We ran r²SCAN on AlTiHf2N (P4/mmm) and found that its ΔE_hull is 110 meV/atom, its cohesive energy (E_coh) is 6.11 eV atom⁻¹, its density of states at the Fermi level is 0.29 per eV per atom, its unenhanced Sommerfeld coefficient γ is 3.40 mJ/(mol K²), its volumetric mass density is 9.32 g/cm3 and its formation energy with SOC is -0.954 eV atom⁻¹. When ZnPd3La2Si4 (P-4m2) is calculated with r²SCAN, the ΔE_hull is 20 meV/atom, the cohesive energy (E_coh) is 4.89 eV atom⁻¹, the density of states at the Fermi level is 0.34 per eV per atom, the unenhanced Sommerfeld coefficient γ is 8.0 mJ/(mol K²) and the volumetric mass density is 7.00 g/cm3. When PdCu2Ge (I-4m2) is calculated with r²SCAN, the ΔE_hull is 77 meV/atom, the cohesive energy (E_coh) is 4.07 eV atom⁻¹, the density of states at the Fermi level is 0.40 per eV per atom, the unenhanced Sommerfeld coefficient γ is 3.72 mJ/(mol K²) and the volumetric mass density is 9.64 g/cm3. We ran r²SCAN on CoMnY2Si2 (P-4m2) and found that its ΔE_hull is 35 meV/atom, its cohesive energy (E_coh) is 4.91 eV atom⁻¹, its density of states at the Fermi level is 0.53 per eV per atom, its unenhanced Sommerfeld coefficient γ is 7.44 mJ/(mol K²) and its volumetric mass density is 5.24 g/cm3. We ran r2SCAN+rVV10 on RhY4Te2Se (P2/m) and found that its ΔE_hull is 36 meV/atom, its cohesive energy (E_coh) is 5.37 eV atom⁻¹, its density of states at the Fermi level is 0.60 per eV per atom, its unenhanced Sommerfeld coefficient γ is 11.36 mJ/(mol K²), its volumetric mass density is 6.18 g/cm3 and its formation energy with SOC is -1.502 eV atom⁻¹. When Al2Pt7Sr3 (R-3m) is calculated with r²SCAN, the ΔE_hull is 0.0 meV/atom, the cohesive energy (E_coh) is 5.40 eV atom⁻¹, the density of states at the Fermi level is 0.39 per eV per atom, the unenhanced Sommerfeld coefficient γ is 11.2 mJ/(mol K²), the volumetric mass density is 12.11 g/cm3 and the formation energy with SOC is -1.001 eV atom⁻¹. We ran r²SCAN on Ga2Sr2Ge (C2/m) and found that its ΔE_hull is 83 meV/atom, its cohesive energy (E_coh) is 3.22 eV atom⁻¹, its density of states at the Fermi level is 0.25 per eV per atom, its unenhanced Sommerfeld coefficient γ is 2.95 mJ/(mol K²) and its volumetric mass density is 4.75 g/cm3. When Ba4Au3In (Pmm2) is calculated with r²SCAN, the ΔE_hull is 43 meV/atom, the cohesive energy (E_coh) is 3.30 eV atom⁻¹, the density of states at the Fermi level is 0.64 per eV per atom, the unenhanced Sommerfeld coefficient γ is 12.00 mJ/(mol K²), the volumetric mass density is 7.35 g/cm3 and the formation energy with SOC is -0.691 eV atom⁻¹.